DFT results

Sr3GeS4 (space group Pmm2) | r2SCAN+rVV10 | B/G 1.70 | longitudinal wave velocity 4.94 km/s | transverse sound velocity 2.84 km/s | average sound velocity 3.15 km/s | Debye characteristic temperature 317 K | lower limit of lattice thermal conductivity 0.68 W/(m K)
Hf2Al3 (space group Fdd2) | r²SCAN | Hf 5d electron count per atom (filled states) 3.2 | barycentre of the filled part of the Hf 5d band referenced to the Fermi energy -1.73 eV | Al 3p electron count per atom (filled states) 2.2 | barycentre of the filled part of the Al 3p band referenced to the Fermi energy -3.14 eV
Cu2ZrTe3 (space group C2/m), Cu-site vacancy (V_{Cu}), Wyckoff 4i, at 0.29 0 0.58 in direct coordinates | r2SCAN+rVV10 with HSE06 band edges | acceptor ionization energy (0/−) 0.02 eV | transition level ε(0/−) measured down from the CBM 0.28 eV
BaO(100) on a c-BN(100) substrate | r2SCAN+rVV10 | interfacial work of separation 2.36 J/m^2 | shortest distance across the interface 1.39 Å | interface dipole Δ -3.31 eV
Y2Ge2Bi (space group P4/mbm) | r²SCAN | shear modulus of elasticity 15.1 GPa | Young's modulus E 42.5 GPa | negative ratio of transverse to axial strain 0.40 | density 7.28 g/cc | K 73.3 GPa | universal anisotropic index 4.9
RbBi2F8 (space group C2/m) | r²SCAN | 400–700 nm absorption cross section per volume of a sphere in water in the small-particle limit 2.8 μm²/μm³ | 700–1350 nm absorption cross section per volume of a sphere in water in the small-particle limit 7.2 μm²/μm³
Ho3ReB7 (space group Cmcm) | r²SCAN (remark: 4f levels left out) | computed energy gap 0.00 eV
Tc2GaAlSi2 (space group C2) | HSEsol | computed E_g^dir 1.47 eV | computed band gap in the presence of spin-orbit coupling 1.37 eV | density 7.39 g/cc | energy relative to competing phases 86 meV atom⁻¹
GaAl2N3 (space group Immm), under biaxial strain of +1.5% in the (010) plane, other dimensions fixed | r²SCAN | energy difference ΔE with respect to the unstrained lattice 6.767 meV atom⁻¹ | mean in-plane stress (negative in compression) 8.327 GPa
BaSnV2O8 (space group P-3) | r²SCAN | electronic band gap at the r2SCAN level without SOC 3.78 eV
Sr24Ca7ZnO32 (space group R3m) | PBE0 | enthalpy of formation -2.76 eV/atom
Sc3Bi2Se (space group C2/m), Mo on the Bi site (Mo_{Bi}) (site 2 of 3), 1/12 substitution | PBEsol | energy of substitution 2.75 eV
Fe4Rh2GaSi (space group P-4m2) | r²SCAN | resistivity–mean free path product along the worst axis 11.3 ×10⁻¹⁶ Ω m² | transport spin polarization P_t 66 %
Th3Au3Pb4 (space group I-43d), neutral Pb-site vacancy (V_{Pb}), Pb-rich chemical potentials | r²SCAN (remark: ends as Au on Pb's site beside a vacancy of Au) | formation energy E_f 1.58 eV
c-Si, P–P defect pair (P_{Si}–P_{Si}) | HSE06 | binding energy of the complex for Fermi level at the valence band maximum (> 0 is attractive) -0.90 eV | binding energy of the complex for Fermi level in the middle of the gap (> 0 is attractive) -0.75 eV | binding energy of the complex for Fermi level at the conduction band minimum (> 0 is attractive) 0.30 eV | binding energy of the complex for neutral pair from neutral constituents (> 0 is attractive) 0.30 eV
LuCuB5O10 (space group Ibam) | r²SCAN | shear modulus of elasticity 64.1 GPa | Young's modulus E 167 GPa | negative ratio of transverse to axial strain 0.30 | density 4.56 g/cc | K 108 GPa | universal anisotropic index 4.4
1T'-MoTe2(001) on a TiW(110) [bcc (110)] substrate | r2SCAN+rVV10 | interfacial work of separation 1.72 J/m^2 | shortest distance across the interface 2.70 Å | contact potential difference Φ(MoTe2) − Φ(TiW) -0.0495 eV
PdAgGa2 (space group F-43m) | r²SCAN | density 9.10 g/cc | energy relative to competing phases 228 meV atom⁻¹ | E_coh 3.28 eV/atom | D(E_F) 0.21 per eV per atom
ScMnCo2Si2 (space group P21/m) | r²SCAN | enthalpy of formation -0.60 eV/atom
HfSnO3 (space group R-3) | r2SCAN+rVV10 | effective mass of electrons in the (001) plane 0.92 m₀ | electron effective mass along c 2.2 m₀
B3 BeTe | PBEsol | cell volume per atom 22.2 Å³/atom
beta-Li5AlO4 | r2SCAN+SOC | VB spin splitting 0.00 meV | spin-splitting parameter α of the valence band 0.00 eV Å | spin-orbit-induced spin splitting in the conduction band 0.00 meV | spin-splitting strength α in the conduction band 0.00 eV Å
Y2Ru (space group P-62m) | r²SCAN | mean net atomic charge of Y from Bader analysis 1.35 e | mean net atomic charge of Ru from Bader analysis -2.70 e
Ru2As2TeSe (space group P-1), at 4 GPa | HSE06 | computed min. direct gap 1.689 eV